Mo5B3 (space group I4/mcm), interstitial S atom by DFT (r2SCAN) (remark: with the framework broken) => interstitial sulfur binding energy -4.18 eV